DFT results

LuCuGa (P63/mmc) by hybrid DFT (HSE06) => wavenumber of the lowest-lying optical phonon at the Brillouin zone centre (negative if imaginary) 61.29 1/cm
SrCaAt4 (P2/m) by r2SCAN with spin–orbit coupling => valence-band spin splitting 0.00 meV, valence-band spin-splitting strength αv 0.00 eV Å, spin-orbit-induced spin splitting in the conduction band 0.00 meV, coefficient α of the linear-in-k spin splitting in the conduction band 0.00 eV Å
AgAl₅ (P1̄, triclinic) by hybrid DFT (HSE06) => average DOS within approximately ±0.2 eV of the Fermi level 0.275 states/eV per atom
RbIn₄ (I4/mmm, tetragonal) by DFT (r2SCAN) => main component Vzz of the EFG tensor at Rb 1.02 ×10²¹ V/m², asymmetry parameter η of the Rb EFG tensor 0.00, magnitude of the Rb quadrupole coupling constant 3.29 MHz, Rb NQR frequency ν_NQR (highest line) 1.65 MHz